Computed values

r²SCAN predicts that Ta3W2Si3B (P6_3/mcm, No. 193) has a mass per unit volume of 13.24 g/cm3, an E_hull (compound itself excluded from the hull) of 35 meV atom⁻¹, a cohesion energy of 7.17 eV/atom and a DOS at the Fermi level of 0.53 per eV per atom. PBEsol, for the best-conducting or the mean polarisation gives CaSbTe2 (P4/mmm) (wavelength: 800, thickness: 10) an energy of the first plasmon for the polarisation of highest conductivity or averaged over polarisations of 14.75 eV. at 0 K, r2SCAN+rVV10 predicts that RbH2I2Br (Imm2) has a max. clamped EO coefficient r_ij of 15.90 pm/V, a max. n³r^S of 93.2 pm/V and a maximum clamped electro-optic figure of merit n³r/ε (ε along the field) of 8.55 pm/V. r²SCAN gives NiTcO3 (R3c) a maximum on-site magnetic moment of 1.56 Bohr magnetons, a magnetisation μ_0M of 0.00 T and an energy change from FM to the most stable non-FM ordering of -133 meV per magnetic atom.